{"compound": "ordered CdTe0.75Se0.25", "space_group": "P-43m", "method": "derived from AMSET without the carriers' screening of phonons (r2SCAN's bands fitted to HSE06's, with spin-orbit coupling), and from the phonons' Boltzmann equation (r2SCAN+rVV10)", "peak p-type ZT at 600 K with the lattice thermal conductivity scaled from 300 K": 0.34}
{"compound": "As1 Ir1 Sb1", "space_group": "P2_1/c", "system": "temperature: 300", "method": "derived from AMSET without the carriers' screening of phonons (r2SCAN's bands fitted to HSE06's, with spin-orbit coupling), and from the phonons' Boltzmann equation (r2SCAN+rVV10)", "peak p-type ZT at 600 K with the lattice thermal conductivity scaled from 300 K": 0.26}
{"compound": "kesterite Cu2ZnGeS4", "space_group": "I-4", "method": "derived from AMSET without the carriers' screening of phonons (r2SCAN's bands fitted to HSE06's, with spin-orbit coupling), and from the phonons' Boltzmann equation (r2SCAN+rVV10)", "peak p-type ZT at 600 K with the lattice thermal conductivity scaled from 300 K": 0.35}